{"formula": "CoNi₂", "sg": "Pnma, No. 62", "xc": "r2SCAN", "stiffness coefficient c11 [GPa]": 396, "stiffness coefficient c12 [GPa]": 187, "stiffness coefficient c13 [GPa]": 89.2, "stiffness coefficient c22 [GPa]": 286, "stiffness coefficient c23 [GPa]": 191, "stiffness coefficient c33 [GPa]": 387}
{"formula": "Ir₂NbZn", "sg": "I4/mmm, No. 139", "xc": "r2SCAN", "stiffness coefficient c11 [GPa]": 332, "stiffness coefficient c12 [GPa]": 215, "stiffness coefficient c13 [GPa]": 224, "stiffness coefficient c33 [GPa]": 371, "stiffness coefficient c44 [GPa]": 127, "stiffness coefficient c66 [GPa]": 174}
{"formula": "C6H11BrN2O", "sg": "P-1", "xc": "r2SCAN+rVV10", "stiffness coefficient c45 [GPa]": 0.5, "stiffness coefficient c46 [GPa]": -0.7, "stiffness coefficient c56 [GPa]": -0.4}
{"formula": "Zr2Ni2Ag", "sg": "P4/mbm", "xc": "r2SCAN", "stiffness coefficient c11 [GPa]": 212, "stiffness coefficient c12 [GPa]": 98.9, "stiffness coefficient c13 [GPa]": 116, "stiffness coefficient c33 [GPa]": 198, "stiffness coefficient c44 [GPa]": 55.3, "stiffness coefficient c66 [GPa]": 67.9}
{"formula": "Nb₂Te₄V", "sg": "C2/m, No. 12", "xc": "r2SCAN", "stiffness coefficient c44 [GPa]": 44.2, "stiffness coefficient c55 [GPa]": 36.4, "stiffness coefficient c66 [GPa]": 38.5, "stiffness coefficient c15 [GPa]": -9.0, "stiffness coefficient c25 [GPa]": 9.8, "stiffness coefficient c35 [GPa]": 4.7}
{"formula": "CrRhV₆", "sg": "Cmmm, No. 65", "xc": "r2SCAN", "stiffness coefficient c11 [GPa]": 338, "stiffness coefficient c12 [GPa]": 95.8, "stiffness coefficient c13 [GPa]": 94.8, "stiffness coefficient c22 [GPa]": 263, "stiffness coefficient c23 [GPa]": 181, "stiffness coefficient c33 [GPa]": 270}
{"formula": "CoSi", "sg": "Pnma", "xc": "r2SCAN", "stiffness coefficient c44 [GPa]": 145, "stiffness coefficient c55 [GPa]": 178, "stiffness coefficient c66 [GPa]": 166}
{"formula": "ordered Sr₀.₅Ca₀.₅PtZn", "sg": "P3̄m1, No. 164", "xc": "r2SCAN", "stiffness coefficient c11 [GPa]": 133, "stiffness coefficient c12 [GPa]": 83.1, "stiffness coefficient c13 [GPa]": 48.1, "stiffness coefficient c33 [GPa]": 63.1, "stiffness coefficient c44 [GPa]": 30.9, "stiffness coefficient c14 [GPa]": -0.1}
{"formula": "BaF₆Ge₂", "sg": "C2/c, No. 15", "xc": "r2SCAN", "stiffness coefficient c44 [GPa]": 19.4, "stiffness coefficient c55 [GPa]": 11.5, "stiffness coefficient c66 [GPa]": 15.5, "stiffness coefficient c15 [GPa]": 3.9, "stiffness coefficient c25 [GPa]": -5.3, "stiffness coefficient c35 [GPa]": 2.8}
{"formula": "Ba₂Bi₃O₂Sr₄", "sg": "I4/mmm, No. 139", "xc": "r2SCAN+rVV10", "stiffness coefficient c11 [GPa]": 56.4, "stiffness coefficient c12 [GPa]": 38.7, "stiffness coefficient c13 [GPa]": 23.8, "stiffness coefficient c33 [GPa]": 60.9, "stiffness coefficient c44 [GPa]": 15.1, "stiffness coefficient c66 [GPa]": 38.6}
{"formula": "AgS₂Y", "sg": "Pnma, No. 62", "xc": "r2SCAN", "stiffness coefficient c44 [GPa]": 19.1, "stiffness coefficient c55 [GPa]": 32.2, "stiffness coefficient c66 [GPa]": 25.4}
{"formula": "Ba₂F₄MoO₃", "sg": "Cc, No. 9", "xc": "r2SCAN", "stiffness coefficient c46 [GPa]": 2.7}
{"formula": "C12H24Br2CaN6O7", "sg": "C2", "xc": "r2SCAN+rVV10 and r2SCAN", "stiffness coefficient c46 [GPa]": -2.1}
{"formula": "Cu₈Sc₃Y", "sg": "P3m1, No. 156", "xc": "r2SCAN", "stiffness coefficient c11 [GPa]": 168, "stiffness coefficient c12 [GPa]": 81.3, "stiffness coefficient c13 [GPa]": 74.9, "stiffness coefficient c33 [GPa]": 191, "stiffness coefficient c44 [GPa]": 39.7, "stiffness coefficient c14 [GPa]": 0.9}
{"formula": "Zn3(AsO4)2·8H2O", "sg": "C2/m", "xc": "r2SCAN+rVV10", "stiffness coefficient c44 [GPa]": 28.1, "stiffness coefficient c55 [GPa]": 41.4, "stiffness coefficient c66 [GPa]": 21.7, "stiffness coefficient c15 [GPa]": 12.8, "stiffness coefficient c25 [GPa]": -2.7, "stiffness coefficient c35 [GPa]": 5.9}
{"formula": "lithium zinc germanate", "sg": "Pmn2₁, No. 31", "xc": "r2SCAN", "stiffness coefficient c44 [GPa]": 40.9, "stiffness coefficient c55 [GPa]": 42.7, "stiffness coefficient c66 [GPa]": 40.4}